Simulation summary

At the r2SCAN+rVV10 with HSE06 band edges level, a Cd-site vacancy in ordered Mg0.25Cd0.75Te in P-43m (remark: further charges may be stable) shows a ZPL energy for electron capture by the -1 charge state of 1.10 eV, a relaxation energy for electron capture in charge state -1 of 0.44 eV, an average vibrational quantum for electron capture by a centre of charge -1 of 14 meV, a lower-bound estimate of the Huang–Rhys parameter S for electron trapping in charge state -1 of 30.2, a classical energy barrier to non-radiative electron capture by the defect in charge state -1 of 0.25 eV and an emission peak energy for radiative electron capture in charge state -1 of 0.67 eV.
At the r2SCAN level, GaPd4Sn3Sr2 in P-4m2 shows an ε″ (interband, 3 eV) of 4.8 and an ε″ (interband, 5 eV) of 6.3.
At the r2SCAN level, Al8Eu3La in R3m shows a n(Eu 4f) per atom summed over filled states of 6.8, a centroid of the occupied Eu 4f PDOS (EF = 0) of -0.42 eV, a n(Al 3p) per atom summed over filled states of 2.1 and a centroid of the occupied Al 3p PDOS (EF = 0) of -2.81 eV.
According to LDA, Co2Ga3Nb3 in P-62m has a net magnetization of 0.0 μB/atom.
According to r2SCAN, LaLuZrGa2 in F222 has an average DOS within approximately ±0.4 eV of the Fermi level of 0.962 states/eV per atom, a highest Γ-point phonon frequency of the simulation cell of 212.4 cm^-1 and an enthalpy of mixing ΔH_mix from the I4/mmm end members LaLu2Ga2 and LaZr2Ga2 of 37.43 meV per atom.
According to r2SCAN, Sc6Sb2Te3Se in C2/m has a closest Sc–Se contact distance of 2.68 Å, a closest Sc–Sb contact distance of 2.87 Å and a closest Sc–Te contact distance of 2.93 Å.
According to r2SCAN, AsHg2O7V in Cm has an electron effective mass along the b axis of 0.70 mₑ, a me* (5° from c*) of 0.95 mₑ and an electron effective mass at 5° from the a axis of 1.4 mₑ.
According to r2SCAN, Ca4Si2O7F2 in P21/c (at 300 K) has a median mean free path Λ of thermal energy carriers of 9.4 nm, a median vg of heat-carrying phonons of 3.7 km s⁻¹ and a κ-weighted median phonon relaxation time of 2.1 ps.
According to r2SCAN+rVV10, Ca3PI3 in I4132 has a one-dimensional rms displacement of Ca atoms at 298 K of 0.114 Å, a one-dimensional rms displacement of P atoms at 298 K of 0.102 Å and a one-dimensional rms displacement of I atoms at 298 K of 0.123 Å.
At the r2SCAN level, Ca2P3Rh7Sc in I-4m2 shows a reflectance at 450 nm of 51 %, a reflectance at 550 nm of 55 %, a reflectance at 633 nm of 60 % and a reflectance at 650 nm of 61 %.
At the HSE06 level, AgBr5 in P2_1/m shows a theoretical minimum vertical gap between the valence and conduction bands of 2.66 eV and a theoretical band gap with SOC of 2.37 eV.
According to mTASK, a neutral At-on-Sr antisite in Sr2PAt in R-3m (28-atom cell) has a total spin moment ms of the cell of 0.993 Bohr magnetons and a max. atomic spin moment ms of 0.246 Bohr magnetons.
At the r2SCAN level, AgMnO2 in C2/m (remark: not the ground state) shows a softest optical mode frequency at q = 0 (negative if unstable) of 79.89 cm^-1.
According to r2SCAN, CaGa2LaPt2 in P-3m1 has an unscreened plasma frequency of 4.83 eV, an rms Fermi velocity ⟨v_F²⟩^(1/2) of 5.63 ×10⁵ m/s, a λ × ρ0 of 13.0 ×10⁻¹⁶ Ω m², a minimum unscreened plasma frequency of 3.48 eV, a largest principal value of ωp of 5.39 eV and a ρλ along the most favorable axis of 11.0 ×10⁻¹⁶ Ω m².
At the r2SCAN level, NiPtY2 in Pmc2_1 shows an ε′(633 nm) of -1.7 and an imaginary part of the relative permittivity at 633 nm of 19.
At the r2SCAN level, P3SSc8Se4 in R-3m shows a mean Bader atomic volume of scandium of 11.0 Å³, a mean Bader atomic volume of phosphorus of 27.3 Å³, a mean Bader atomic volume of selenium of 29.1 Å³ and a mean Bader atomic volume of sulfur of 25.5 Å³.
At the r2SCAN+rVV10 level, C20H18O8 in P-1 shows a splitting of the top two valence bands of 0.70 eV.
According to r2SCAN, RbTlF4 in Pbcm has a n(F 2p) per atom summed over filled states of 5.6 and a F 2p-band center vs. VBM (occupied states) of -1.41 eV.
At the r2SCAN level, WPt6Cu in P4/mmm shows an EFG Vzz (W) of -4.04 ×10²¹ V/m², a η of the EFG at W of 0.00, an EFG Vzz (Cu) of 0.35 ×10²¹ V/m², a η of the EFG at Cu of 0.00, a Cu NQCC (absolute value) of 1.85 MHz and a frequency of the uppermost Cu NQR line of 0.926 MHz.
According to r2SCAN, AuCa2Ga3 in Cm (uniaxial [001] strain of -1.6%) has a cell volume per atom of 21 Å^3/atom.
At the BEEF-vdW level, V6Ga2C in I4/mmm (+0.75% biaxial strain in the (100) plane) (remark: doubtful: the cells may differ in a second way, such as a distortion that only some of them made, so their differences needn't come from the stated change) shows an average DOS within approximately ±0.2 eV of the Fermi level of 0.785 states/eV per atom.
At the r2SCAN level, Na2MnTi2Se6 in C2/m shows an E_above_hull of 1 meV per atom, an atomization energy per atom of 3.98 eV per atom and a mass per unit volume of 4.39 g/cm3.
At the WC level, ordered PbS0.75Se0.25 in Pmmn (remark: doubtful: it includes the strain energy of another functional's geometry) shows a formation energy of -0.6 eV per atom.
At the r2SCAN+rVV10 level, AlGaN2(010) [wurtzite (10-10)] with a PtTe2(0001) overlayer shows a shortest nearest-neighbor distance across the interface of 2.85 Å and an interfacial dipole of -0.424 eV.
At the r2SCAN level, InLuO3 in P6_3cm shows a largest linear electro-optic coefficient of 1.44 pm/V, a largest EO figure of merit n³r of 12.8 pm/V and a max. EO figure of merit n³r/εr (εr parallel to the field) of 1.04 pm/V.
According to r2SCAN, Al3OsU2 in P6_3/mmc has a reflectance at 450 nm of 56 %, a reflectance at 550 nm of 60 %, a reflectance at 633 nm of 59 % and a reflectance at 650 nm of 59 %.
According to r2SCAN+U, Li2Ni3O14P4 in P2_1/c has an E_above_hull of 0.0 meV per atom and a mass per unit volume of 3.63 g/cm3.
At the r2SCAN level, ErTaO4 in C2/c shows a mean Bader atomic volume of erbium of 12.0 Å³, a mean Bader atomic volume of tantalum of 9.5 Å³ and a mean Bader atomic volume of oxygen of 12.6 Å³.
At the r2SCAN level, Cu2ZnZr2 in P4/mbm shows a worst-axis ρ0λ of 31.0 ×10⁻¹⁶ Ω m².
At the r2SCAN level, CrLa2S6Sc in P2_1/c (for T = 600 K) shows a frequency ω at which the normalized cumulative κL of 100 nm grains reaches 50% of 53 cm^-1 and a frequency ω at which the normalized cumulative κL of 100 nm grains reaches 90% of 224 cm^-1.
At the r2SCAN level, Ba3O4 in C2/m shows a formation energy of -2.5 eV per atom.
According to r2SCAN, CsLaO8S2 in P2_1/c has an average QTAIM charge of Cs of 0.93 e, an average QTAIM charge of La of 2.33 e, an average QTAIM charge of S of 4.07 e and an average QTAIM charge of O of -1.43 e.